r2SCAN+rVV10 predicts that MgGeS$_{3}$ in No. 14 has a bulk interlayer spacing of 8.52 Å and a closest interlayer contact distance of 3.61 Å.
DFT-r2SCAN gives the Ni$_{3}$Pt–a-Al$_{2}$O$_{3}$ interface (remark: a learned potential made the glass) a Φ$_{m}$ of the separated electrode of 4.619 eV and an unrelaxed interfacial separation energy per unit area of 1.373 J/m^2.
OFR2 predicts that InGaAl8As4Bi6 in Pm, No. 6 (cell parameters taken from InGaAl8As4Sb6) has a theoretical bandgap of 0.00 eV.
DFT-r2SCAN predicts that CuBaO$_{2}$Cl in No. 63 has a modulus of the copper nuclear quadrupole coupling e²Qq/h of 69.3 MHz, a highest zero-field quadrupole resonance frequency of the Cu nuclei of 34.7 MHz, a main component V$_{zz}$ of the EFG tensor at O of -11.3 ×10²¹ V/m², a quadrupole asymmetry parameter for oxygen of 0.07, a modulus of the oxygen nuclear quadrupole coupling e²Qq/h of 6.98 MHz and a highest zero-field quadrupole resonance frequency of the O nuclei of 2.09 MHz.
r2SCAN+rVV10 gives PaCs$_{2}$OBr$_{5}$ in No. 107 a main component V$_{zz}$ of the EFG tensor at O of -2.41 ×10²¹ V/m², a quadrupole asymmetry parameter for oxygen of 0.00, a modulus of the oxygen nuclear quadrupole coupling e²Qq/h of 1.49 MHz and a highest zero-field quadrupole resonance frequency of the O nuclei of 0.447 MHz.
DFT-HSE06 gives MoWErNaO$_{8}$ in No. 82 (remark: 4f levels left out) a theoretical bandgap of 4.73 eV.
DFT-r2SCAN gives TaMg$_{2}$LaN$_{4}$ in No. 31 an average Bader volume of La of 20.8 Å^3, an average Bader volume of Mg of 5.5 Å^3, an average Bader volume of Ta of 12.2 Å^3 and an average Bader volume of N of 19.0 Å^3.
DFT-PBEsol gives Al$_{2}$Ga$_{2}$As$_{3}$Sb in No. 35 (+3% [010] uniaxial strain, lateral dimensions fixed) (remark: without LO-TO splitting) an ω$_{max}$(Γ) of 343 cm^-1.